DFT results

Compound; Symmetry; Theory; Result
Li₃YBi₂Se₆; C2/m; r2SCAN shifted to the HSE06 gap; "calculated absorption onset relative to the band gap 0.45 eV; absorption threshold for vertical transitions at α = 10 μm⁻¹ 2.86 eV; direct contribution to the absorption coefficient at 589 nm 0.00 per μm; ideal solar cell efficiency for a 0.5 μm thick absorber with direct absorption only 7.6 %"
K₂Pb₂TeS₂; C2/m; r2SCAN+rVV10 shifted to the HSE06 gap; "calculated absorption onset relative to the band gap 0.45 eV; absorption threshold for vertical transitions at α = 10 μm⁻¹ 2.14 eV; ideal solar cell efficiency for a 0.5 μm thick absorber with direct absorption only 19.3 %"